formula  symmetry  theory  remark  total magnetic moment per formula unit [μB]
orthorhombic Ti3Mn3InSb  Amm2  WC  doubtful; another spin order may be lower  4.34
orthorhombic YMg2B6  Pmma  r2SCAN meta-GGA  -  0.00